Computed values

compound & space group & theory & absorption cross section per particle volume (C$_{abs}$/V) for a small sphere immersed in water, 400 to 700 nm [μm²/μm³] & absorption cross section per particle volume (C$_{abs}$/V) for a small sphere immersed in water, 700 to 1350 nm [μm²/μm³] \\
\hline
Ni$_{2}$Zr$_{3}$Ge$_{4}$ & C2/m, no. 12 & DFT-r2SCAN & 13 & 4.7 \\
TiScN$_{2}$ & R$\bar{3}$m, no. 166 & DFT-r2SCAN & 22 & 18 \\
Ga$_{2}$CuPd$_{4}$Y & R$\bar{3}$m, no. 166 & DFT-r2SCAN & 26 & 4.5 \\
ZnPt$_{7}$ & Fm$\bar{3}$m, no. 225 & DFT-r2SCAN & 16 & 2.0 \\